According to r²SCAN, TiMnRh2 in Fm-3m, cubic has a magnetisation of 1.00 T and a spin polarisation at Fermi level of 25 %.

According to r2SCAN+U+rVV10, Tl2NiI6 in C2/m has a magnetisation of 0.005 T and a spin polarisation at Fermi level of 45 %.

According to r²SCAN, Y6ZnIn2 in P-62m, hexagonal has a magnetisation of 0.19 T and a spin polarisation at Fermi level of 56 %.

According to r²SCAN, CaU3P4 in Cmmm has a magnetisation of 0.47 T and a spin polarisation at Fermi level of 76 %.

According to r²SCAN, HfZrCo4 in F-43m, cubic has a magnetisation of 0.57 T and a spin polarisation at Fermi level of 21 %.

At the r²SCAN level, SrMg3Cu in Pm-3m shows a magnetisation of 0.060 T and a spin polarisation at Fermi level of 36 %.

At the r2SCAN+U level, YbMnF7 in P2_1, monoclinic shows a magnetisation of 0.20 T.

According to r²SCAN, Ba2CeScO6 in I4/m, tetragonal has a magnetisation of 0.074 T and a spin polarisation at Fermi level of -99 %.

According to r2SCAN+rVV10, C20H22CuN4O8 in P-1, triclinic has a magnetisation of 0.024 T.

According to r2SCAN+rVV10, Ba5PtSb2 in Pnma has a magnetisation of 0.010 T and a spin polarisation at Fermi level of -10 %.

At the r²SCAN level, VMnAs2 in P-3m1, trigonal shows a magnetisation of 0.75 T and a spin polarisation at Fermi level of 13 %.

At the r2SCAN+U level, SrVMoO6 in P1, triclinic shows a magnetisation of 0.095 T.

At the r²SCAN level, RbReF6 in R-3m, rhombohedral shows a magnetisation of 0.18 T.

According to r2SCAN+U+rVV10, CsZn2CrI8 in R-3, rhombohedral has a magnetisation of 0.079 T.

At the r²SCAN level, K2ThF7 in C2/c, monoclinic shows a magnetisation of 0.075 T.

According to r2SCAN+U, NaMn2CrF8 in Cmmm, orthorhombic has a magnetisation of 0.99 T.

According to r²SCAN, LuCu6O8 in Fm-3m, cubic has a magnetisation of 0.056 T and a spin polarisation at Fermi level of 2 %.

At the r²SCAN level, CePdAl in P-62m, hexagonal shows a magnetisation of 0.20 T and a spin polarisation at Fermi level of 47 %.

According to r²SCAN, YbCoC2 in Amm2, orthorhombic has a magnetisation of 0.23 T and a spin polarisation at Fermi level of -39 %.

According to r2SCAN+rVV10, Cs2PaBr5Cl in I4mm has a magnetisation of 0.035 T.

According to r²SCAN, YCrAl5 in P4/mmm, tetragonal has a magnetisation of 0.26 T and a spin polarisation at Fermi level of -26 %.

According to r²SCAN, Y4MgNi in F-43m, cubic has a magnetisation of 0.058 T and a spin polarisation at Fermi level of -7 %.

At the r2SCAN+rVV10 level, C12H16Cl2N4Ni in P2_1/c, monoclinic shows a magnetisation of 0.068 T.

At the r²SCAN level, UPuFeIr in F-43m shows a magnetisation of 0.56 T and a spin polarisation at Fermi level of 51 %.

According to r²SCAN, CoPt2Zn in P4/mmm, tetragonal has a magnetisation of 0.53 T.

At the r²SCAN level, antiperovskite Ca3GeN shows a magnetisation of 0.059 T and a spin polarisation at Fermi level of -44 %.

According to r²SCAN, TiRhIrCu in Pmmm, orthorhombic has a magnetisation of 0.065 T and a spin polarisation at Fermi level of -27 %.

At the r2SCAN+U level, Na2Cu3Ge4O12 in P-1, triclinic shows a magnetisation of 0.046 T.

At the r²SCAN level, CaCrNiAs2 in I-4m2, tetragonal shows a magnetisation of 0.26 T and a spin polarisation at Fermi level of 69 %.

According to r²SCAN, Y2PdIn3 in Pmm2, orthorhombic has a magnetisation of 0.019 T and a spin polarisation at Fermi level of 13 %.

According to r²SCAN, Zr3Ni6Si2 in Im-3m, cubic has a magnetisation of 0.068 T and a spin polarisation at Fermi level of 35 %.

According to r²SCAN, ScTi2Mn9 in R-3m, rhombohedral has a magnetisation of 0.43 T and a spin polarisation at Fermi level of 37 %.